SrHgSbH (space group P3m1) / r2SCAN / volume of the unit cell (4 atoms) 96.08 Å³
Na₉Sb₂P (space group Immm) / PET-MAD-S 1.6 (machine-learned potential) / volume of the unit cell 582.5 Å³ / number of formula units Z 2 / volume per atom 24.27 Å³
Fe₂Ga (space group P6₃/mmc) / r2SCAN / volume of the conventional unit cell (Z = 2) 75.60 Å³ / volume per atom 12.60 Å³
C4H5N3O5 (space group P-1) / rVV10 / conventional cell volume (34 atoms) 322.4 Å³ / volume per atom 9.482 Å³
Hg2TeS (space group R-3m) / PBE / unit cell volume (hexagonal axes, 12 atoms) 303.3 Å³
K3(N3)2Cl (space group P4/mmm) / r2SCAN / cell volume V 193.5 Å³ / number of atoms in the cell 10
Tl₃AsSeS₂ (space group Cm) / PBE / unit cell volume 421.3 Å³ / number of formula units Z 2 / volume per atom 30.10 Å³
Sc₂SiSe (space group I4₁/amd) / r2SCAN+rVV10 / volume of the conventional unit cell 325.4 Å³ / number of formula units Z 4
Bi3InTe6 (space group R3m) / rev-vdW-DF2 / conventional cell volume (hexagonal axes, Z = 3) 1013 Å³
SrScAu₂Ga₂ (space group P-3m1) / MACE-MPA-0 (machine-learned potential) / volume of the conventional unit cell 133.1 Å³ / number of formula units Z 1
Be₂ZnCdSe₃Te (space group Pmm2) / PBE / unit cell volume (8 atoms) 183.9 Å³
RbHgF₃ (space group P2₁/m) / r2SCAN / unit cell volume 1469 Å³ / number of formula units Z 12
RuRh3Al4 (space group P4/mmm) / optPBE-vdW / unit cell volume 108.5 Å³ / number of atoms in the cell 8
InB₃N₃As (space group Pmm2) / MACE-MPA-0+D3(BJ) (machine-learned potential) / volume of the conventional unit cell 155.2 Å³ / number of formula units Z 1
Co₂Ni₃P₃ (space group Pbam) / r2SCAN / unit cell volume 180.8 Å³ / number of formula units Z 2
Pb₅Se₂Te₃ (space group Immm) / HSE06 / conventional cell volume (20 atoms) 650.2 Å³
TiV2Mo (space group Fm-3m) / BEEF-vdW / unit-cell volume 236.7 Å³ / number of formula units Z 4
Rb₂AgAlBr₆ (space group Fm-3m) / r2SCAN / volume of the conventional unit cell (Z = 4) 1222 Å³
In₈Si₃GeO₄ (space group C2) / PBEsol / unit cell volume 677.9 Å³ / number of formula units Z 2
ZrTiNi₂ (space group Pm) / PET-OMat-S (machine-learned potential) (remark: doubtful) / conventional cell volume 61.27 Å³ / number of atoms in the cell 4
CuZrS₃ (space group P2₁/m) / r2SCAN / unit-cell volume (Z = 2) 176.2 Å³
SrV₂O₅ (space group Pmmn) / r2SCAN+U / unit cell volume 213.4 Å³ / number of formula units Z 2 / volume per atom 13.34 Å³
C₈H₄ClN₂OTl (space group P2₁/c) / r2SCAN+rVV10 / volume of the conventional unit cell 835.0 Å³ / number of atoms in the cell 68
YNiGa₂ (space group R-3m) / HSE06 / unit cell volume (hexagonal axes, Z = 3) 217.8 Å³